Calculated properties

Calculations on the Mg6Ni(110) surface [Cmcm, no. 63] with the study of adsorption in HSE06+D4 (starting from r2SCAN's structures) yield a ΔE_ads of Cl (HSE06-D4) of -2.13 eV, an OH adsorption energy (HSE06+D4) of -1.78 eV and a ΔΔE_ads(Cl − OH) with the D4-corrected HSE06 hybrid functional of -0.352 eV.